Simulation summary

compound & method & remark & binding energy E$_{b}$ [meV/Å²] & vertical distance between the layers [angstrom] & interfacial dipole [eV] \\
\hline
vertical GeI$_{2}$/BiClTe heterostructure of monolayers & r²SCAN+rVV10 & - & 10.47 & 3.737 & -0.05 \\
PtSTe on In2Se3-oct & r²SCAN+rVV10 & unreliable, as it has next to no gap & 14.71 & 3.554 & -0.358 \\
vertical PtS$_{2}$/Mo$_{x}$W$_{1-x}$S$_{2}$ (x = 0.75) heterostructure of monolayers & r²SCAN+rVV10 & - & 16.08 & 3.39 & 0.005 \\
vertical BN/PtTeSe heterostructure of monolayers & r²SCAN+rVV10 & - & 15.7 & 3.44 & -0.234 \\